Computed values

Calculations on interstitial hydrogen (H_{i}) in ordered LiTa0.75Nb0.25O3 [R3] (under the most favorable growth conditions for the defect) with r2SCAN with HSE06 band edges yield a formation energy with the Fermi level at midgap of 0.04 eV.

With r2SCAN+rVV10 with HSE06 band edges, we obtain for aluminum incorporated on the germanium sublattice (Al_{Ge}) in ordered HgGe0.5Si0.5As2 [I-4] (under the most favorable growth conditions for the defect) a formation energy with the Fermi level at midgap of 0.37 eV.

With r2SCAN with HSE06 band edges, we obtain for Li on Zn's site in Cu2ZnSiS4 [Pmn21] (in the growth that favours it most) a formation energy with the Fermi level at midgap of -0.44 eV.

With r2SCAN with HSE06 band edges, we obtain for interstitial lithium (Li_{i}) in c-boron nitride (under the most favorable growth conditions for the defect) a formation energy with the Fermi level at midgap of 4.94 eV.

With r2SCAN with HSE06 band edges, we obtain for zirconium incorporated on the indium sublattice (Zr_{In}) in Rh2O3(II)-type diindium trioxide (under the most favorable growth conditions for the defect) (remark: Its formation energy is below zero at every Fermi level, so either the crystal takes up this defect in bulk, or a competing phase that would limit it isn't listed) a formation energy with the Fermi level at midgap of -1.45 eV.

Calculations on a sulfur vacancy (V_{S}) in Y3GaS6 [Cmc21] (Wyckoff position 8b at (0.16, 0.03, 0.29), most favourable chemical potential limit for the defect) with r2SCAN with HSE06 band edges (remark: further charges may be stable) yield a formation energy with the Fermi level at midgap of 1.15 eV.

With r2SCAN with HSE06 band edges, we obtain for magnesium incorporated on the indium sublattice (Mg_{In}) in ordered In0.25Al0.75P [P-43m] (under the most favorable growth conditions for the defect) a formation energy with the Fermi level at midgap of 0.55 eV.

Calculations on potassium incorporated on the barium sublattice (K_{Ba}) in BaHgSe2 [Pmc21] (2a site at x = 0, y = 0.39, z = 0.32, growth conditions giving the lowest defect formation energy) with r2SCAN+rVV10 with HSE06 band edges yield a formation energy with the Fermi level at midgap of 0.04 eV.

Calculations on promethium incorporated on the lanthanum sublattice (Pm_{La}) in La2MoO6 [I41/acd] (under the most favorable growth conditions for the defect) with r2SCAN with HSE06 band edges (remark: further charges may be stable) yield a formation energy with the Fermi level at midgap of 0.07 eV.

Calculations on a boron vacancy (V_{B}) in Pb2(BO3)Br [P321] (under the most favorable growth conditions for the defect) with r2SCAN with HSE06 band edges (remark: further charges may be stable) yield a formation energy with the Fermi level at midgap of 2.44 eV.

Calculations on Sm on the In site in C3In2N6 [R-3c] (in equilibrium with the phases into which the crystal would decompose) with r2SCAN with HSE06 band edges yield a formation energy with the Fermi level at midgap of 0.52 eV.

With r2SCAN+rVV10 with HSE06 band edges, we obtain for an oxygen vacancy (V_{O}) in scandium oxide chloride [Pmmn] (under the most favorable growth conditions for the defect) a formation energy with the Fermi level at midgap of -0.25 eV.

Calculations on interstitial titanium (Ti_{i}) in sphalerite-type cadmium(II) telluride (under the most favorable growth conditions for the defect) with r2SCAN+rVV10 with HSE06 band edges (remark: further charges may be stable) yield a formation energy with the Fermi level at midgap of 1.63 eV.

With r2SCAN with HSE06 band edges, we obtain for antisite germanium on the calcium sublattice (Ge_{Ca}) in CaGe2O5 [P-1] (under the most favorable growth conditions for the defect) (remark: further charges may be stable) a formation energy with the Fermi level at midgap of 1.19 eV.

With r2SCAN+rVV10 with HSE06 band edges, we obtain for fluorine incorporated on the tellurium sublattice (F_{Te}) in ordered Cd0.5Zn0.5Te [Cm] (2a site at x = 0.68, y = 0, z = 0.53, growth conditions giving the lowest defect formation energy) a formation energy with the Fermi level at midgap of 1.56 eV.

Calculations on europium incorporated on the magnesium sublattice (Eu_{Mg}) in olivine-type Mg2SiSe4 (4c site (0.23, 0.25, 0.49), most favorable growth conditions for this defect) with r2SCAN with HSE06 band edges yield a formation energy with the Fermi level at midgap of 0.71 eV.